Compound, Symmetry, System, Functional, Result
CoNi2Pd, P4/mmm, "biaxial ε_∥ = -1%, (001) plane", PBEsol+DMFT, electronic heat capacity coefficient γ 98.76 mJ/(mol K²)
Ni2S5Y2, Cmc2_1, -, "PET-OMat, harmonic, on a structure that the potential relaxed and DFT didn't", ratio of the lowest phonon gap's upper edge to its lower (1 if there is no gap) by a learned potential 1; zero-point energy by a learned potential 35.8 meV per atom; vibrational entropy at 298 K by a learned potential 271.8 J/(mol K)
AlCu2InSe4, I-4, -, GGA-PBEsol, mean linear thermal expansion coefficient at 300 K 6.642 10⁻⁶/K; mean Grüneisen parameter at 300 K 0.786; heat capacity at constant pressure at 300 K 188.32 J/(mol K); entropy at 298.15 K 293.44 J/(mol K)
N3Sc4Si, P6_3/mmc, -, r²SCAN, energy above hull 70 meV/atom; cohesive energy 6.18 eV/atom; states at Fermi level 0.14 per eV per atom; unenhanced Sommerfeld coefficient 2.64 mJ/(mol K²); density 3.93 g/cm³